First-principles data

Formula	Space group	Method	Remark	Result
sodium hexafluoroantimonate(V)	Fm-3m, cubic	r²SCAN	-	unit-cell volume (32 atoms) 575.0 Å³
MgAgInSe3	Cm, monoclinic	DFT-LDA	-	unit-cell volume (Z = 2) 317.6 Å³
PdCu2Al	F-43m	GGA-PBEsol	-	unit-cell volume 206.5 Å³; number of formula units Z 4
Ho2CrO5	Pnma	r²SCANh	-	unit-cell volume 409.0 Å³; number of atoms in the cell 32
Sc4O4IBr3	Cm, monoclinic	rVV10	-	unit-cell volume (24 atoms) 500.9 Å³
Sc9Zr4Re23	P31m, trigonal	r²SCAN	-	unit-cell volume 627.5 Å³; number of formula units Z 1; volume per atom 17.43 Å³
AgAsSe2	R-3m, rhombohedral	LAK	-	unit-cell volume (hexagonal axes) 277.2 Å³; number of formula units Z 3
Fr5CuBi2	R-3m, rhombohedral	r²SCAN+rVV10	-	unit-cell volume (hexagonal axes, 24 atoms) 1138 Å³
ZnGe	C2/m	DFT-LDA	-	unit-cell volume (Z = 4) 148.7 Å³
Mg3Be2(CN2)5	C2/m	r²SCAN	-	unit-cell volume 468.8 Å³; number of atoms in the cell 40; volume per atom 11.72 Å³
Ag4Li2InGa	P4/mmm	HSE	-	unit-cell volume (8 atoms) 136.1 Å³; volume per atom 17.01 Å³
Mg3ZnS4	P4/mmm, tetragonal	DFT-LDA	-	unit-cell volume 132.2 Å³; number of formula units Z 1; volume per atom 16.53 Å³
ferroelectric orthorhombic hafnia	-	DFT-LDA	-	unit-cell volume (Z = 4) 128.6 Å³
RhV2Se4	C2/m, monoclinic	r²SCAN	-	unit-cell volume 261.9 Å³; number of atoms in the cell 14
SrCd2	P6/mmm, hexagonal	r²SCAN	-	unit-cell volume (3 atoms) 88.83 Å³
Cr2CoB2	P4/mbm, tetragonal	GGA-PBEsol	-	unit-cell volume (Z = 2) 84.71 Å³
AlB2Sb3	P3m1	rVV10	-	unit-cell volume (Z = 2) 248.5 Å³
Sc4C3	Pm-3m	r²SCAN+rVV10	-	unit-cell volume (7 atoms) 100.5 Å³; volume per atom 14.35 Å³
Hf5ZrMnZn5	Imm2, orthorhombic	SevenNet-0 (machine-learned potential)	-	unit-cell volume 428.1 Å³; number of atoms in the cell 24; volume per atom 17.84 Å³
TiCuGa	P63/mmc, hexagonal	r²SCAN+rVV10	-	unit-cell volume (6 atoms) 85.14 Å³; volume per atom 14.19 Å³
MoWSi2C4	P3m1, trigonal	SG4	-	unit-cell volume 90.51 Å³; number of formula units Z 1
titanium oxysulfate	Pnma, orthorhombic	r²SCAN+rVV10	-	unit-cell volume (Z = 4) 330.7 Å³
Ba4PdP	P2/m, monoclinic	SevenNet-0 (machine-learned potential)	-	unit-cell volume 315.8 Å³; number of formula units Z 1
B1 lead(II) selenide	-	MACE-MPA-0 (machine-learned potential)	-	unit-cell volume 241.7 Å³; number of atoms in the cell 8
FePO3	R3m	CHGNet 0.3.0 (machine-learned potential)	doubtful: it relaxed to a cell whose proportions differ from the given one's by over 8%	unit-cell volume (hexagonal axes, Z = 3) 239.2 Å³
Ba2LaRuO6	P21	r²SCAN	-	unit-cell volume 319.2 Å³; number of atoms in the cell 20
niobium phosphide	I41md, tetragonal	r²SCAN	-	unit-cell volume (8 atoms) 127.8 Å³; volume per atom 15.97 Å³
ferric sulfide	P-31c, trigonal	GGA-PBEsol	-	unit-cell volume 272.9 Å³; number of atoms in the cell 20
zinc-blende SiGe	-	PET-MAD-S 1.6 (machine-learned potential)	-	unit-cell volume 171.3 Å³; number of formula units Z 4
SbAsP2Cl2	P-6m2, hexagonal	PBE+D3(BJ)	-	unit-cell volume 146.6 Å³; number of formula units Z 1
AgAuCdSiS4	I-4, tetragonal	MACE-MPA-0 (machine-learned potential)	-	unit-cell volume 362.6 Å³; number of atoms in the cell 16; volume per atom 22.66 Å³
Cu4ZrSnSe6	Cm	MACE-MPA-0 (machine-learned potential)	-	unit-cell volume (24 atoms) 573.1 Å³